Task: estimate the LDA result for Ba2BiCa2SSb (I4mm, #107).
Answer: electron effective mass m* 0.15 m₀

Q: What does AM05 give for Ag2LiNbSe4 (P-42m, #111)?
A: The electron effective mass m* is 1.19 m₀.

Task: estimate the r2SCAN+D4 result for CdCl6Cs2Sr (Fm-3m, #225).
Answer: electron effective mass m* 0.43 m₀

Q: What does r2SCAN+rVV10 give for KTl2VSe4 (I-42m)?
A: The electron effective mass m* is 2.10 m₀.

Q: What does r2SCAN give for SmYO2(O2) (Cm)?
A: The electron effective mass m* is 1.30 m₀.

Q: What does PBEsol give for La2NaO6Ta (P21/c, #14) (+1.6% biaxial strain parallel to (100)) (remark: doubtful)?
A: The electron effective mass m* is 1.42 m₀.

Q: What does r2SCAN give for FrH3Zn (P21/c, #14)?
A: The electron effective mass m* is 0.66 m₀.

Task: estimate the r2SCAN+rVV10 result for Rb2CaCu2Cl6 (C2/m).
Answer: electron effective mass m* 0.52 m₀

Task: estimate the r2SCAN+U result for Sr7CaMnTi7O24 (R3m).
Answer: electron effective mass m* 1.70 m₀

Task: estimate the BEEF-vdW result for ordered ZnS0.25Se0.5Te0.25 (I-42m, #121).
Answer: electron effective mass m* 0.10 m₀

Q: What does r2SCAN+rVV10 give for AgCl2F4FrSn (C2, #5) (-0.8% biaxial strain parallel to (001))?
A: The electron effective mass m* is 0.58 m₀.

Task: estimate the r2SCAN result for O8Rb3TlV2 (P-3m1, #164).
Answer: electron effective mass m* 9.70 m₀

Task: estimate the r2SCAN+U result for Li3O8Ti3V (C2/m, #12).
Answer: electron effective mass m* 2.50 m₀

Task: estimate the r2SCAN+rVV10 result for K3Se8UY3 (R-3m, #166).
Answer: electron effective mass m* 9.60 m₀

Task: estimate the r2SCAN result for hexagonal RbMgF3 (P63/mmc).
Answer: electron effective mass m* 0.49 m₀

Q: What does rev-vdW-DF2 give for HfPdS6Zr (P1, #1) (+2% biaxial strain parallel to (010), zero out-of-plane strain)?
A: The electron effective mass m* is 0.43 m₀.